Computed values

| Compound | Symmetry | System | Theory | Remark | Result |
|---|---|---|---|---|---|
| scheelite-type strontium molybdate | - | substitutional La on the Sr site (La_Sr) | r²SCAN with HSE06 band edges | further charges may be stable | (0/1+) level relative to the valence band maximum 4.01 eV; (0/1+) level's depth below the conduction band minimum 1.23 eV |
| Y3AuAl3Si2(10-10) | P-62m | 12.0 Å thick | DFT-HSE06 | doubtful: it includes the strain energy of another functional's geometry | surface energy 1.1 J m-2 |